Calculated properties

Calculations on Y5Ga3 [C2/m] with r2SCAN meta-GGA yield a formation energy of -0.60 eV/atom. Calculations on LaCs₃OBr₄ [Cmmm, #65] with r2SCAN meta-GGA yield a formation energy of -2.40 eV/atom. With r2SCAN meta-GGA, we obtain for NbMgNa₃O₅ [P1, #1] a formation energy of -2.45 eV/atom. Calculations on TlInAs2 [P-4m2] with r²SCAN+rVV10 yield a formation energy of -0.13 eV/atom. Calculations on Pa3TiSb5 [P63/mcm] with r²SCAN+rVV10 yield a formation energy of -0.70 eV/atom. Calculations on Rb2PO3F [Pnma] with r2SCAN meta-GGA yield a formation energy of -2.60 eV/atom. Calculations on MnNa₃S₄ [P4̄2₁c, #114] with r2SCAN meta-GGA yield a formation energy of -0.97 eV/atom. Calculations on ZnCo(PO4)(OH) [P-1] with r²SCAN+U yield a formation energy of -1.92 eV/atom.